Simulation summary

PET-OMat-S (machine-learned potential) predicts that ordered In0.75Ga0.25Sb in R3m has a unit cell volume (hexagonal axes, 24 atoms) of 839.3 Å³ and a volume per atom of 34.97 Å³.
PET-OMAD-S (machine-learned potential) predicts that In4NAs2Sb in R3m has a unit cell volume (hexagonal axes) of 628.1 Å³ and a number of atoms in the cell of 24.
r2SCAN meta-GGA gives Al4Co2Ni3 in Cmmm a unit cell volume (Z = 4) of 420.1 Å³ and a volume per atom of 11.67 Å³.
r2SCAN meta-GGA gives elpasolite F6NaRb2Sc a unit cell volume (Z = 4) of 629.2 Å³.
PET-OMat-S (machine-learned potential) predicts that CaGaLaSi in Amm2 has a unit cell volume (Z = 2) of 209.3 Å³.
vdW-DF2 predicts that KBH4 in P42/nmc has a unit cell volume (Z = 2) of 146.4 Å³ and a volume per atom of 12.20 Å³.
MACE-MPA-0 (machine-learned potential) predicts that Cd2MgO3 in Cm has a unit cell volume of 366.3 Å³ and a number of formula units Z of 4.
PET-OMAD-S (machine-learned potential) gives GaN6Sc5 in Pmmm a unit cell volume of 130.5 Å³, a number of formula units Z of 1 and a volume per atom of 10.88 Å³.
PET-OMAD-S (machine-learned potential) predicts that Sc4IrAg2Zn in R-3m has a unit cell volume (hexagonal axes) of 433.8 Å³ and a number of formula units Z of 3.
r2SCAN meta-GGA gives BaY2Si2O7F2 in P-1 a unit cell volume of 374.1 Å³, a number of formula units Z of 2 and a volume per atom of 13.36 Å³.
SevenNet-0 (machine-learned potential) predicts that FeIr3Nb4 in I4/mmm has a unit cell volume (Z = 2) of 255.5 Å³.
rev-vdW-DF2 predicts that VTe2 in R3m has a unit cell volume (hexagonal axes, Z = 3) of 224.3 Å³.
r2SCAN meta-GGA gives F2NaO2Ru in P2_1/c a unit cell volume (24 atoms) of 294.2 Å³.
EAM (force field) predicts that Pd5Pt in P4/mmm has a unit cell volume of 88.18 Å³ and a number of formula units Z of 1.
rev-vdW-DF2 gives HfSe6Sn2 in R-3 a unit cell volume (hexagonal axes) of 706.5 Å³ and a number of atoms in the cell of 27.
SevenNet-0 (machine-learned potential) predicts that zinc-blende boron nitride has a unit cell volume of 47.42 Å³ and a number of atoms in the cell of 8.
PET-OMat-S (machine-learned potential) gives Pb2GeTe4 in P21/m a unit cell volume of 487.1 Å³, a number of atoms in the cell of 14 and a volume per atom of 34.79 Å³.
r2SCAN meta-GGA gives Pb3STe2 in I4/mmm a unit cell volume (12 atoms) of 387.3 Å³.
r2SCAN meta-GGA gives InOW in P-3 a unit cell volume of 1198 Å³ and a number of atoms in the cell of 72.
HSE06 hybrid DFT predicts that MoN2Zn in P6_3/mmc has a unit cell volume (8 atoms) of 77.28 Å³.
rVV10 gives C7H6N4O in P-1 (remark: doubtful: the cell isn't fully relaxed) a unit cell volume (36 atoms) of 365.7 Å³ and a volume per atom of 10.16 Å³.
MACE-MPA-0 (machine-learned potential) gives ScTaO4 (scandium tantalate) in P-4m2 a unit cell volume (6 atoms) of 64.60 Å³ and a volume per atom of 10.77 Å³.
rSCAN gives PbSi6Sn in P-42m a unit cell volume (8 atoms) of 191.6 Å³ and a volume per atom of 23.96 Å³.
DFT (PBEsol) gives LaSO in Cmce a unit cell volume of 452.3 Å³ and a number of formula units Z of 8.
r²SCAN+rVV10 predicts that ClNNa2Zn in P4/mmm has a unit cell volume of 85.95 Å³, a number of formula units Z of 1 and a volume per atom of 17.19 Å³.
DFT (PBEsol) predicts that C8NbSi2Ti4V in Pm has a unit cell volume of 192.9 Å³ and a number of atoms in the cell of 16.
PET-MAD-S 1.6+D3(BJ) (machine-learned potential) predicts that Sn2STeSe2 in Cm (remark: doubtful: it relaxed to a cell whose proportions differ from the given one's by over 8%) has a unit cell volume (12 atoms) of 408.3 Å³.
DFT (PBEsol) gives Mg2TaPt3 in P4/mmm a unit cell volume of 93.36 Å³ and a number of atoms in the cell of 6.
DFT (PBE) predicts that Cs4GaP4V in I222 has a unit cell volume (Z = 2) of 695.9 Å³.
r²SCAN+rVV10 predicts that Ir2NiPt in P4/mmm has a unit cell volume (Z = 1) of 53.66 Å³ and a volume per atom of 13.41 Å³.
r2SCAN meta-GGA gives Ba24O40RuV7 in Imm2 a unit cell volume of 2539 Å³ and a number of formula units Z of 2.
WC predicts that BaCaO6Zr2 in Fm-3m has a unit cell volume of 572.0 Å³ and a number of formula units Z of 4.